Simulation summary

Task: estimate the r²SCAN+D4 result for Sc2O2ICl (P4mm).
Answer: net spin moment 0.00 μB/atom